At the r2SCAN+rVV10 level, inverse spinel nickel ferrite (Imma) (remark: in the model cell's axes, which needn't be the real crystal's) shows a C11 of 318 GPa, a C12 of 138 GPa, a C13 of 155 GPa, a C33 of 276 GPa, a C44 of 78.3 GPa and a C66 of 60.1 GPa.

At the DFT-LDA level, inverse spinel iron orthotitanate (Imma) (remark: in the model cell's axes, which needn't be the real crystal's) shows a C11 of 217 GPa, a C12 of 141 GPa, a C13 of 133 GPa, a C33 of 206 GPa, a C44 of 41.5 GPa and a C66 of 35.4 GPa.

According to PET-OMAD-S (machine-learned potential), SrGa3Al (I4mm) has a C11 of 62.21 GPa, a C12 of 49.48 GPa, a C13 of 38.06 GPa, a C33 of 100.8 GPa and a C44 of -20.24 GPa.

According to PET-OMat-S (machine-learned potential), Zn$_{5}$LaP (P4/mmm) has a C11 of 62.11 GPa, a C12 of 62.48 GPa, a C13 of 39.68 GPa, a C33 of 90.29 GPa and a C44 of 7.41 GPa.